DFT results

Compound, Symmetry, Method, Bulk modulus [GPa]
FeV2O6, C2/c, r2SCAN+U, 62
intermetallic SrLaZnGa, F-43m, r²SCAN, 43
strontium disulfate, P-1, r²SCAN, 13
intermetallic BaPtInSn2, Imm2, PBEsol, 67